Crystal  Space group  Case  Method  Result
EuPb2P2  R-3m, no. 166  -  r2SCAN+rVV10  magnetic polarization J 0.59 T; electron spin polarisation at ε_F 70 %
(110)-oriented Mg3ZnSe4 surface  P-43m, no. 215  Mg2Se2 termination above MgZnSe2 and, on the other side, MgZnSe2 termination above Mg2Se2  r2SCAN+rVV10  average surface formation energy 0.61 J/m2; tensile surface stress averaged over both faces and all in-plane directions 0.2 N/m
Mg4ZnSe5  R3m, no. 160  -  r2SCAN  mean atomic volume 25.5 Å3/atom
KAl2O2(PO4)  C2/c, no. 15  -  r2SCAN  E_above_hull 52 meV per atom; cohesive energy of the solid 5.71 eV/atom; density 2.91 g/cm3
manganese(II) fluorosulfate  P-3, no. 147  -  GW (G0W0@r2SCAN)  theoretical electronic band gap 7.80 eV
MgTe3  Cmcm, no. 63  -  HSEsol  magnetic moment 0.00 μB per atom
Tb2Pd2In  P4/mbm, no. 127  -  r2SCAN  resistivity ρ at 300 K 35.0 μΩ·cm
Ca5P8  C2/m, no. 12  -  r2SCAN  coefficient of thermal expansion (CTE) in the a direction at 300 K 12.0 ppm/°C; α_b (300 K) 10.2 ppm/°C; α_c(300 K) 15.3 ppm/°C